Computed values

| Crystal | Space group | System | Theory | Result |
|---|---|---|---|---|
| As2Te3O11 | P-1, no. 2 | free carriers (electrons) | HSE06 + spin-orbit coupling | peak thermoelectric power factor per relaxation time at 300 K 6.5 ×10¹⁰ W/(m K² s); peak thermoelectric power factor per relaxation time at 600 K 13 ×10¹⁰ W/(m K² s); peak thermoelectric power factor per relaxation time at 900 K 19 ×10¹⁰ W/(m K² s) |
| Ba2PuTiO6 | Fm-3m, no. 225 | - | DFT (r2SCAN) | energy above the ground-state hull 21 meV atom⁻¹; cohesive energy (E_coh) 6.26 eV/atom; density ρ 7.52 g/cc; formation energy with SOC -3.375 eV/atom |
| Ga5As4Sb | I-4m2, no. 119 | in the unit cell of In5As4Sb | DFT (PBEsol) | lowest zone-center optical phonon frequency (negative if imaginary) 47.72 cm⁻¹ |
| C11H15N3O3 | P21 | - | r²SCAN+rVV10 shifted to the HSE06 gap | b-axis refractive index at 589 nm 1.66; refractive index (589 nm, 25° from c) 1.82; refractive index at 589 nm for light polarized at 40° to a 2.64 |
| C8H10Br2MnN4O2 | C2/c | - | r²SCAN+rVV10 | largest sphere-integrated spin magnetic moment 4.24 μB |
| Mg3PtZn | Pmmn, no. 59 | - | DFT (r2SCAN) | ρλ along the worst axis 12.3 ×10⁻¹⁶ Ω m² |
| Hf2N2S | P-3m1, no. 164 | temp. 600 K | DFT (r2SCAN) | third-order force as a percentage of the second-order force for classical thermal displacements 18; percentage share of four-phonon interactions in the scattering of heat-conducting phonons 9; tunnelling contribution as a percentage of thermal conductivity 3 |
| Cs2PtCl4F2 | I4/mmm, no. 139 | - | r²SCAN+rVV10 | minimum Pt–F interatomic distance 1.97 Å; minimum Pt–Cl interatomic distance 2.32 Å; minimum Cs–F interatomic distance 3.45 Å |
| cubic K2Sn2O3 | - | - | DFT (r2SCAN) | vib. free energy (50 K) 40 meV atom⁻¹; vib. free energy (100 K) 36 meV atom⁻¹; vib. free energy (200 K) 18 meV atom⁻¹; vib. free energy (298 K) -10 meV atom⁻¹; vib. free energy (600 K) -136 meV atom⁻¹; vib. free energy (1000 K) -362 meV atom⁻¹ |
| pyrite-type SiN2 | - | +2.4% equibiaxial strain in (001), other strain components zero | DFT (PBEsol) | ε(0) 12.2 |
| HfZr5N6 | C2/m, no. 12 | - | DFT (r2SCAN) | average volume of hafnium atoms by Bader partitioning 10.9 Å³; average volume of zirconium atoms by Bader partitioning 11.5 Å³; average volume of nitrogen atoms by Bader partitioning 12.5 Å³ |
| ZnInGaTeSe3 | P1, no. 1 | temp. 300 K | r²SCAN+rVV10 | third-order force as a percentage of the second-order force for classical thermal displacements 19; percentage share of four-phonon interactions in the scattering of heat-conducting phonons 9; tunnelling contribution as a percentage of thermal conductivity 1 |